BaAuSn2As (space group Cmcm)
functional: r²SCAN+rVV10
optical reflectivity R at 450 nm: 53 %
optical reflectivity R at 550 nm: 52 %
optical reflectivity R at 633 nm: 53 %
optical reflectivity R at 650 nm: 53 %